{"formula": "PbCsI2Cl", "sg": "P4/mmm, #123", "xc": "r2SCAN+rVV10", "Cl quadrupolar coupling constant CQ (absolute value) [MHz]": 18.9, "highest zero-field quadrupole resonance frequency of the Cl nuclei [MHz]": 9.47}
{"formula": "NiTiTeO6", "sg": "P-31c", "xc": "r2SCAN+U", "Ti quadrupolar coupling constant CQ (absolute value) [MHz]": 18.6, "highest zero-field quadrupole resonance frequency of the Ti nuclei [MHz]": 3.99, "tellurium electric field gradient (Vzz) [×10²¹ V/m²]": 2.62, "EFG asymmetry parameter η at the Te site": 0.00, "oxygen electric field gradient (Vzz) [×10²¹ V/m²]": 9.90, "EFG asymmetry parameter η at the O site": 0.71}
{"formula": "YSrCsBr6", "sg": "P-31c, #163", "xc": "r2SCAN+rVV10", "Sr quadrupolar coupling constant CQ (absolute value) [MHz]": 7.42, "highest zero-field quadrupole resonance frequency of the Sr nuclei [MHz]": 1.24, "yttrium electric field gradient (Vzz) [×10²¹ V/m²]": -1.15, "EFG asymmetry parameter η at the Y site": 0.00, "bromine electric field gradient (Vzz) [×10²¹ V/m²]": 7.42, "EFG asymmetry parameter η at the Br site": 0.63}
{"formula": "AlSrGe", "sg": "P63/mmc, #194", "xc": "r²SCAN", "Ge quadrupolar coupling constant CQ (absolute value) [MHz]": 0.235, "highest zero-field quadrupole resonance frequency of the Ge nuclei [MHz]": 0.039}
{"formula": "AlCa4N", "sg": "Cmcm, #63", "xc": "r2SCAN+rVV10", "N quadrupolar coupling constant CQ (absolute value) [MHz]": 0.735, "highest zero-field quadrupole resonance frequency of the N nuclei [MHz]": 0.654}
{"formula": "MnGa2Br4Cl4", "sg": "C2/m", "xc": "r2SCAN+U+rVV10", "Ga quadrupolar coupling constant CQ (absolute value) [MHz]": 18.5, "highest zero-field quadrupole resonance frequency of the Ga nuclei [MHz]": 9.89, "chlorine electric field gradient (Vzz) [×10²¹ V/m²]": 14.0, "EFG asymmetry parameter η at the Cl site": 0.76, "Cl quadrupolar coupling constant CQ (absolute value) [MHz]": 27.8, "highest zero-field quadrupole resonance frequency of the Cl nuclei [MHz]": 15.1}
{"formula": "NpKN2", "sg": "C2/m, #12", "xc": "r²SCAN", "N quadrupolar coupling constant CQ (absolute value) [MHz]": 0.340, "highest zero-field quadrupole resonance frequency of the N nuclei [MHz]": 0.303}
{"formula": "Ba3InAlSi2", "sg": "Imm2", "xc": "r²SCAN", "Al quadrupolar coupling constant CQ (absolute value) [MHz]": 2.37, "highest zero-field quadrupole resonance frequency of the Al nuclei [MHz]": 0.711}
{"formula": "LiMoO6As", "sg": "Pna21, #33", "xc": "r²SCAN", "Mo quadrupolar coupling constant CQ (absolute value) [MHz]": 5.96, "highest zero-field quadrupole resonance frequency of the Mo nuclei [MHz]": 1.67, "arsenic electric field gradient (Vzz) [×10²¹ V/m²]": -5.14, "EFG asymmetry parameter η at the As site": 0.92, "As quadrupolar coupling constant CQ (absolute value) [MHz]": 38.7, "highest zero-field quadrupole resonance frequency of the As nuclei [MHz]": 21.9}
{"formula": "RhMgSc2", "sg": "P4/mmm, #123", "xc": "r²SCAN", "Mg quadrupolar coupling constant CQ (absolute value) [MHz]": 2.32, "highest zero-field quadrupole resonance frequency of the Mg nuclei [MHz]": 0.695, "rhodium electric field gradient (Vzz) [×10²¹ V/m²]": -1.83, "EFG asymmetry parameter η at the Rh site": 0.00}
{"formula": "V2MnRb2O6Cl2", "sg": "Iba2, #45", "xc": "r2SCAN+U", "Mn quadrupolar coupling constant CQ (absolute value) [MHz]": 66.8, "highest zero-field quadrupole resonance frequency of the Mn nuclei [MHz]": 19.5, "vanadium electric field gradient (Vzz) [×10²¹ V/m²]": -3.93, "EFG asymmetry parameter η at the V site": 0.95, "V quadrupolar coupling constant CQ (absolute value) [MHz]": 4.94, "highest zero-field quadrupole resonance frequency of the V nuclei [MHz]": 0.956}
{"formula": "Ga9Co2La", "sg": "P6/mmm, #191", "xc": "r²SCAN", "Co quadrupolar coupling constant CQ (absolute value) [MHz]": 19.6, "highest zero-field quadrupole resonance frequency of the Co nuclei [MHz]": 4.20}
{"formula": "FeCrV2", "sg": "P4/mmm, #123", "xc": "r²SCAN", "Cr quadrupolar coupling constant CQ (absolute value) [MHz]": 9.48, "highest zero-field quadrupole resonance frequency of the Cr nuclei [MHz]": 4.74, "iron electric field gradient (Vzz) [×10²¹ V/m²]": 1.98, "EFG asymmetry parameter η at the Fe site": 0.00}
{"formula": "TiCs2S3", "sg": "Cmcm, #63", "xc": "r2SCAN+rVV10", "Ti quadrupolar coupling constant CQ (absolute value) [MHz]": 7.55, "highest zero-field quadrupole resonance frequency of the Ti nuclei [MHz]": 1.46}
{"formula": "Cu6Pd12Co", "sg": "R-3, #148", "xc": "r²SCAN", "Cu quadrupolar coupling constant CQ (absolute value) [MHz]": 3.19, "highest zero-field quadrupole resonance frequency of the Cu nuclei [MHz]": 1.84}
{"formula": "SnV2Ta", "sg": "P4/mmm, #123", "xc": "r²SCAN", "V quadrupolar coupling constant CQ (absolute value) [MHz]": 4.59, "highest zero-field quadrupole resonance frequency of the V nuclei [MHz]": 0.984, "tin electric field gradient (Vzz) [×10²¹ V/m²]": -10.3, "EFG asymmetry parameter η at the Sn site": 0.00}